CaMoF6 (C2/m) by r2SCAN+U -> antiferromagnetic-to-paramagnetic transition temperature 0.88 K, TMF 1.2 K, Weiss temperature -1.2 K, width of the magnon spectrum 0.35 meV, highest magnon speed 0.18 km s⁻¹, minimum magnon velocity v_min 0.13 km s⁻¹
Rb4IrO4 (C2/m) by r2SCAN meta-GGA -> electron DOS effective mass 10 mₑ, conduction band effective density of states Nc at 300 K 8.4e+20 cm^-3, energy difference from the first conduction band to the next with the same spin 0.00 eV, mh 18 mₑ, mh* (DOS) 14 mₑ, 300 K effective density of valence-band states NV 1.4e+21 cm^-3
AgCuZnSiTe4 (I-4), at 300 K by r2SCAN+rVV10 -> κL ∥ a (within one 100 nm grain) 1.8 W m-1 K-1, κL ∥ b (within one 100 nm grain) 1.8 W m-1 K-1, κL along c in a single 100 nm grain 1.2 W m-1 K-1
Si2N2O (Cmc21), interstitial H by r2SCAN meta-GGA -> metastable donor level (+1/0) above Ev 3.59 eV, metastable acceptor level (0/-1) above Ev 2.62 eV
Rb2UIBr5 (Cm) by r2SCAN+U shifted to the HSE06 gap -> refractive index n along [010] at λ = 589 nm 1.80, principal index of refraction at λ = 589 nm with vibration direction 3° from c 1.81, refractive index n for 589 nm light polarised nearly normal to the b–c plane 1.84
Ca2Cu2HfS5 (C2/m) by r2SCAN meta-GGA -> formation enthalpy -1.58 eV/atom
α-HgS, under 1 GPa pressure by HSE06+D3 -> lattice parameter along the a axis 4.182 Å, c lattice constant 9.499 Å, density 8.057 g/cm3, avg. NN distance rNN 2.376 Å, distance from sulfur to the closest atom in its first coordination shell 2.376 Å, longest S–X distance (X = first-shell neighbor) 2.376 Å [experiment: HgS (cinnabar, P3121) at ambient pressure: a = 4.146, c = 9.497 Å; HgS (trigonal, red, P3121) at ambient pressure: density = 8.1 g/cm³ (293 K)]
Sr3In2P4 (Pnnm), substitutional C on the P site, Wyckoff position 4g (0.24, 0.57, 0), chemical potential limit giving the lowest defect formation energy by r2SCAN+rVV10 with HSE06 band edges -> E_f(q = 0, EF = E_VBM) 3.12 eV, E_f(q = -1, EF = E_VBM) 3.81 eV
Sc11Ag4In9 (Cmmm) by r2SCAN meta-GGA -> density of states at the Fermi level 0.58 per eV per atom
Sc3Se3S (I4132) by r2SCAN meta-GGA -> bulk modulus B 63 GPa
Ag6TeF12 (R-3) by r2SCAN meta-GGA (remark: has imaginary modes; may be too low, without LO-TO splitting) -> upper limit of the phonon spectrum 421 cm-1
La3Ta2N6 (I4/mmm) by r2SCAN meta-GGA -> Im ε_inter at ħω = 0.5 eV 0.82, Im ε_inter at ħω = 0.75 eV 0.74, Im ε_inter at ħω = 1 eV 1.3, Im ε_inter at ħω = 1.25 eV 2.4, Im ε_inter at ħω = 1.5 eV 2.1, Im ε_inter at ħω = 2 eV 1.5
BaCaLi2Zn2 (P-3m1) by PET-MAD-S 1.6 (machine-learned potential) -> modulus of rigidity (Hill average) 8.98 GPa, Young's modulus E in the Hill approximation 23.91 GPa, C11 37.73 GPa, C12 19.14 GPa, C13 17.12 GPa, C33 31.53 GPa
B3N2P (Imm2) by HSE06 hybrid DFT -> theoretical E_gap 1.68 eV
RuTeSe (P213) by HSE06 hybrid DFT -> theoretical E_gap 1.15 eV
Co-1212 (Sr2YCu2CoO7) by r2SCAN+U and HSE06 -> largest ωLO among the polar modes 717 cm-1
Al6PAs5 (P-4m2), under 2 GPa pressure by r2SCAN meta-GGA -> lowest ω_opt(Γ) (< 0 if imaginary) 69.15 cm-1, lattice thermal conductivity (κxx + κyy + κzz)/3 at 300 K 60.32 W m-1 K-1, lattice thermal conductivity perpendicular to the c axis at 300 K 67.92 W m-1 K-1, c-axis component of the lattice thermal conductivity tensor at 300 K 45.13 W m-1 K-1, lattice thermal conductivity (κxx + κyy + κzz)/3 at 300 K with one isotope per element 60.32 W m-1 K-1
Ca3In2As4 (Pnnm), substitutional Mg on the In site, optimal growth conditions for forming the defect by r2SCAN+rVV10 with HSE06 band edges -> E_f(q = 0, EF = E_VBM) 0.47 eV, E_f(q = -1, EF = E_VBM) 0.48 eV
TlMnSe2 (R-3m) by r2SCAN meta-GGA -> Tl 6s contribution to N(EF) in states per eV per Tl atom 0.076, Tl 6p contribution to N(EF) in states per eV per Tl atom 0.079, Mn 3d contribution to N(EF) in states per eV per Mn atom 0.25, Se 4p contribution to N(EF) in states per eV per Se atom 0.41
TiNiAl3 (P3m1), at the lattice parameters of TiAgAl3 by r2SCAN meta-GGA -> reflectance R at λ = 589 nm 41.90 %, index of refraction at 589 nm 2.997, k at 589 nm 2.158, index of refraction at 193 nm 0.962, k at 193 nm 2.489
Zn5Al (Cmmm) by r2SCAN meta-GGA -> ħω_p (intraband, unscreened) 11.42 eV, smallest principal Drude plasma energy ħω_p 11.09 eV, lowest plasmon energy ħω_pl 12.84 eV, Q_LSP (−ε′/ε″) at 633 nm 6.9, percentage of solar radiation absorbed by an opaque slab 9 %, luminous transmittance T_lum for a 10 nm thin film 26 %
Nb4Ru5Zn (P4/mmm) by r2SCAN meta-GGA -> ratio of absorption cross-section to particle volume for a small sphere suspended in water at wavelengths of 400 to 700 nm 7.3 μm²/μm³, ratio of absorption cross-section to particle volume for a small sphere suspended in water at wavelengths of 700 to 1350 nm 4.2 μm²/μm³
Ba4Ru2SO7 (C2/m) by DFT (PBEsol) -> cell volume per atom 15.9 A^3/atom
PaCl4 (I41/amd) by HISS -> largest atomic spin magnetic moment 0.914 μ_B
LaSF (P4/nmm), (001) surface, ending in S over La, from the bulk band edges by r2SCAN meta-GGA -> VBM depth below vacuum 6.57 eV
Ni5SnSb (P4/mmm) by r2SCAN meta-GGA -> stiffness coefficient c11 199 GPa, stiffness coefficient c12 131 GPa, stiffness coefficient c13 145 GPa, stiffness coefficient c33 219 GPa, stiffness coefficient c44 72.0 GPa, stiffness coefficient c66 79.0 GPa
Hf3CN2 (Immm) by r2SCAN meta-GGA -> N(EF) including spin-orbit coupling 0.26 per eV per atom, binding energy per atom relative to free atoms (SOC included) 7.55 eV/atom
La2Rh3IrAs4 (P-4m2) by r2SCAN meta-GGA -> Vzz(La) 1.04 ×10²¹ V/m², magnitude of CQ(La) 5.16 MHz, highest zero-field quadrupole resonance frequency of the La nuclei 1.10 MHz
M'-type YbTaO4 by r2SCAN meta-GGA -> one-dimensional r.m.s. amplitude of vibration of ytterbium atoms at 298 K 0.062 Å, one-dimensional r.m.s. amplitude of vibration of tantalum atoms at 298 K 0.056 Å, one-dimensional r.m.s. amplitude of vibration of oxygen atoms at 298 K 0.076 Å
TaMoN on a BeTe (001) substrate by r2SCAN with HSE06 band edges (remark: this method failed its lab check) -> n-type SBH 2.02 eV, p-type SBH 0.39 eV
U2Rh2In (P4/mbm) by r2SCAN meta-GGA -> largest sphere-integrated spin magnetisation 1.94 μ_B, relative energy of the lowest-lying non-altermagnetic spin structure (lowest altermagnet taken as zero) -31 meV per magnetic atom
KLiZn2O3 (P42/mnm) by HSE06 hybrid DFT -> theoretical E_gap 3.60 eV